Computed values

Cs5KH6 (space group C2/m) by r2SCAN+rVV10 → average Bader volume per Cs atom 41.7 Å^3, average Bader volume per K atom 25.4 Å^3, average Bader volume per H atom 20.0 Å^3
Tl3Pm2YSe6 (space group C2/m) by r2SCAN+rVV10 → average Bader volume per Tl atom 30.8 Å^3, average Bader volume per Pm atom 19.3 Å^3, average Bader volume per Y atom 15.4 Å^3, average Bader volume per Se atom 34.5 Å^3
RbMgGaF6 (space group Imma) by r2SCAN meta-GGA → average Bader volume per Rb atom 29.7 Å^3, average Bader volume per Mg atom 4.4 Å^3, average Bader volume per Ga atom 6.3 Å^3, average Bader volume per F atom 15.0 Å^3
Nb3Ir5 (space group Cmmm) by r2SCAN meta-GGA → average Bader volume per Nb atom 12.0 Å^3, average Bader volume per Ir atom 17.5 Å^3
CaMg2CrN4 (space group Pmn21) by r2SCAN meta-GGA → average Bader volume per Ca atom 12.8 Å^3, average Bader volume per Mg atom 5.4 Å^3, average Bader volume per Cr atom 7.7 Å^3, average Bader volume per N atom 18.3 Å^3
BaSrZn10 (space group Pmmm) by r2SCAN meta-GGA → average Bader volume per Ba atom 25.7 Å^3, average Bader volume per Sr atom 18.9 Å^3, average Bader volume per Zn atom 18.3 Å^3
AgNiF2 (space group R-3m) by r2SCAN+U+rVV10 → average Bader volume per Ag atom 26.3 Å^3, average Bader volume per Ni atom 8.5 Å^3, average Bader volume per F atom 12.7 Å^3
SrCa2Rh3O8 (space group R3m) by r2SCAN meta-GGA → average Bader volume per Sr atom 18.9 Å^3, average Bader volume per Ca atom 12.7 Å^3, average Bader volume per Rh atom 12.7 Å^3, average Bader volume per O atom 13.2 Å^3
CoRh3Zn2 (space group P4/mmm) by r2SCAN meta-GGA → average Bader volume per Co atom 10.2 Å^3, average Bader volume per Rh atom 16.0 Å^3, average Bader volume per Zn atom 10.6 Å^3
Ra3Sc2UO9 (space group P-3m1) by r2SCAN meta-GGA → average Bader volume per Ra atom 25.2 Å^3, average Bader volume per Sc atom 8.6 Å^3, average Bader volume per U atom 13.7 Å^3, average Bader volume per O atom 13.9 Å^3
Ba2CaWN4 (space group Fddd) by r2SCAN meta-GGA → average Bader volume per Ba atom 25.3 Å^3, average Bader volume per Ca atom 12.3 Å^3, average Bader volume per W atom 12.2 Å^3, average Bader volume per N atom 17.7 Å^3
LuCo5P3 (space group Pnma) by r2SCAN meta-GGA → average Bader volume per Lu atom 12.5 Å^3, average Bader volume per Co atom 10.4 Å^3, average Bader volume per P atom 13.9 Å^3
BaBi3 (space group Pm-3m) by r2SCAN+rVV10 → average Bader volume per Ba atom 26.3 Å^3, average Bader volume per Bi atom 35.7 Å^3
Y5SeS4 (space group C2/m) by r2SCAN meta-GGA → average Bader volume per Y atom 15.5 Å^3, average Bader volume per Se atom 30.4 Å^3, average Bader volume per S atom 27.2 Å^3
tetragonal double perovskite Sr2GaSbO6 by r2SCAN meta-GGA → average Bader volume per Sr atom 15.5 Å^3, average Bader volume per Ga atom 6.8 Å^3, average Bader volume per Sb atom 8.5 Å^3, average Bader volume per O atom 12.6 Å^3
Sc6PtAl3 (space group P21/m) by r2SCAN meta-GGA → average Bader volume per Sc atom 13.2 Å^3, average Bader volume per Pt atom 32.8 Å^3, average Bader volume per Al atom 29.4 Å^3